DFT results

According to r2SCAN+rVV10, Ra2PbSe3 (Immm) has an energy above the hull (EAH) of 35 meV atom⁻¹, a cohesive energy of 4.11 eV/atom, a crystal density of 6.92 g cm⁻³ and a formation energy per atom including spin-orbit coupling of -1.651 eV/atom.
At the r2SCAN+rVV10 level, Rb₃DyBi₂Te₆ (C2/m, no. 12) (remark: 4f levels left out) shows an energy above the hull (EAH) of 3 meV atom⁻¹ and a crystal density of 5.87 g cm⁻³.
At the r2SCAN+U level, LiAlVF6 (P-31c) shows an energy above the hull (EAH) of 61 meV atom⁻¹ and a crystal density of 3.40 g cm⁻³.
According to r2SCAN+U, K₂PuO₄ (I4/mmm, no. 139) has an energy above the hull (EAH) of 0.0 meV atom⁻¹ and a crystal density of 5.27 g cm⁻³.
According to DFT (r2SCAN), BaSrMgTeO₆ (F4̄3m, no. 216) has an energy above the hull (EAH) of 11 meV atom⁻¹, a cohesive energy of 5.01 eV/atom, a crystal density of 6.05 g cm⁻³ and a formation energy per atom including spin-orbit coupling of -2.517 eV/atom.
According to r2SCAN+rVV10, ordered Ba₀.₅Ca₀.₅AgSb (P3̄m1, no. 164) has an energy above the hull (EAH) of 1 meV atom⁻¹, a cohesive energy of 3.59 eV/atom, a crystal density of 6.32 g cm⁻³ and a formation energy per atom including spin-orbit coupling of -0.864 eV/atom.
At the r2SCAN+rVV10 level, Cs₃LaPm₂S₆ (C2/m, no. 12) (remark: 4f levels left out) shows an energy above the hull (EAH) of 3 meV atom⁻¹ and a crystal density of 4.55 g cm⁻³.
According to DFT (r2SCAN), Li2Pb3PuS6 (C2/m) has an energy above the hull (EAH) of 22 meV atom⁻¹, a cohesive energy of 3.86 eV/atom, a crystal density of 6.29 g cm⁻³ and a formation energy per atom including spin-orbit coupling of -1.090 eV/atom.
At the r2SCAN+U+rVV10 level, FeHfBr6 (C2/c) shows an energy above the hull (EAH) of 0.0 meV atom⁻¹, a crystal density of 5.08 g cm⁻³ and a formation energy per atom including spin-orbit coupling of -1.301 eV/atom.
According to r2SCAN+U, Na₃Co(NO₂)₆ (R3̄, no. 148) has an energy above the hull (EAH) of 123 meV atom⁻¹ and a crystal density of 2.59 g cm⁻³.
According to r2SCAN+rVV10, VBr4F6 (P21/c) has an energy above the hull (EAH) of 0.0 meV atom⁻¹, a cohesive energy of 3.22 eV/atom and a crystal density of 3.88 g cm⁻³.
According to DFT (r2SCAN), Sr₂GaAlS₅ (Cmc2₁, no. 36) has an energy above the hull (EAH) of 82 meV atom⁻¹, a cohesive energy of 4.42 eV/atom and a crystal density of 3.59 g cm⁻³.
According to r2SCAN+U+rVV10, MnBr₂ (P3̄m1, no. 164) has an energy above the hull (EAH) of 0.0 meV atom⁻¹ and a crystal density of 4.42 g cm⁻³. When MnBr2 (P-3m1) is measured, the density is 4.385 g/cm³ (298 K, specific gravity 25/4 C).
At the r2SCAN+rVV10 level, LiICl₆ (C2/m, no. 12) shows an energy above the hull (EAH) of 46 meV atom⁻¹, a cohesive energy of 2.08 eV/atom, a crystal density of 2.84 g cm⁻³ and a formation energy per atom including spin-orbit coupling of -0.707 eV/atom.
At the DFT (r2SCAN) level, CrAl (Fd3̄m, no. 227) shows an energy above the hull (EAH) of 65 meV atom⁻¹, a cohesive energy of 3.71 eV/atom and a crystal density of 4.76 g cm⁻³.
At the DFT (r2SCAN) level, KUO₂(SO₄)(OH)·H₂O (P2₁/c, no. 14) shows an energy above the hull (EAH) of 0.0 meV atom⁻¹, a cohesive energy of 4.80 eV/atom, a crystal density of 4.23 g cm⁻³ and a formation energy per atom including spin-orbit coupling of -2.017 eV/atom.
According to DFT (r2SCAN), Mg2C3 (Pnnm) has an energy above the hull (EAH) of 59 meV atom⁻¹, a cohesive energy of 5.19 eV/atom and a crystal density of 2.24 g cm⁻³. In experiments on Mg2C3 (Pnnm), the density is 2.204 g/cm³ (X-ray).
According to DFT (r2SCAN), K2Ca2IrO6 (C2/m) has an energy above the hull (EAH) of 7 meV atom⁻¹, a cohesive energy of 4.72 eV/atom, a crystal density of 4.24 g cm⁻³ and a formation energy per atom including spin-orbit coupling of -2.000 eV/atom.
According to r2SCAN+U, Tl₂CuCdF₆ (I4/mmm, no. 139) has an energy above the hull (EAH) of 5 meV atom⁻¹, a crystal density of 7.49 g cm⁻³ and a formation energy per atom including spin-orbit coupling of -2.061 eV/atom.
According to r2SCAN+rVV10, C₈H₇N₃O₃ (Cc, no. 9) has an energy above the hull (EAH) of 434 meV atom⁻¹, a cohesive energy of 4.89 eV/atom and a crystal density of 1.58 g cm⁻³.
At the DFT (r2SCAN) level, CoV₂Se₄ (C2/m, no. 12) shows an energy above the hull (EAH) of 19 meV atom⁻¹, a cohesive energy of 4.25 eV/atom and a crystal density of 5.99 g cm⁻³.
According to DFT (r2SCAN), RaAc₂PdO₅ (P4/mbm, no. 127) has an energy above the hull (EAH) of 0.0 meV atom⁻¹, a cohesive energy of 5.79 eV/atom, a crystal density of 9.35 g cm⁻³ and a formation energy per atom including spin-orbit coupling of -2.810 eV/atom.
According to r2SCAN+U, TlGaUBr₆ (P3̄1c, no. 163) has an energy above the hull (EAH) of 107 meV atom⁻¹ and a crystal density of 4.71 g cm⁻³.
At the DFT (r2SCAN) level, BaTa₂O₆ (C2/m, no. 12) shows an energy above the hull (EAH) of 66 meV atom⁻¹, a cohesive energy of 7.11 eV/atom, a crystal density of 7.01 g cm⁻³ and a formation energy per atom including spin-orbit coupling of -3.214 eV/atom. As measured, BaTa2O6 (hexagonal, P6/mmm) has a density of 7.65 g/cm³ (experimental density).
According to r2SCAN+rVV10, C₁₆H₈Br₂O₄ (C2/c, no. 15) has an energy above the hull (EAH) of 394 meV atom⁻¹, a cohesive energy of 5.27 eV/atom and a crystal density of 2.07 g cm⁻³.
At the r2SCAN+U level, HgCrNpO6 (C2/c) shows an energy above the hull (EAH) of 85 meV atom⁻¹ and a crystal density of 7.84 g cm⁻³.
At the r2SCAN+rVV10 level, C₄H₆N₄O₄ (P1̄, no. 2) shows an energy above the hull (EAH) of 169 meV atom⁻¹, a cohesive energy of 4.72 eV/atom and a crystal density of 1.88 g cm⁻³.
At the r2SCAN+rVV10 level, Cs₃TmAc₂Se₆ (C2/m, no. 12) (remark: 4f levels left out) shows an energy above the hull (EAH) of 19 meV atom⁻¹, a crystal density of 5.79 g cm⁻³ and a formation energy per atom including spin-orbit coupling of -2.046 eV/atom.
At the DFT (r2SCAN) level, SrTiV₂O₈ (C2/c, no. 15) shows an energy above the hull (EAH) of 0.0 meV atom⁻¹, a cohesive energy of 6.18 eV/atom and a crystal density of 3.55 g cm⁻³.
At the r2SCAN+U level, La₂CoRuO₈ (P1̄, no. 2) shows an energy above the hull (EAH) of 141 meV atom⁻¹ and a crystal density of 6.11 g cm⁻³.
At the r2SCAN+U level, NiMnP₂O₇ (C2, no. 5) shows an energy above the hull (EAH) of 0.0 meV atom⁻¹ and a crystal density of 3.97 g cm⁻³.
At the r2SCAN+U level, TlFe(SO₄)₂ (R3̄, no. 148) shows an energy above the hull (EAH) of 0.0 meV atom⁻¹, a crystal density of 4.47 g cm⁻³ and a formation energy per atom including spin-orbit coupling of -1.576 eV/atom.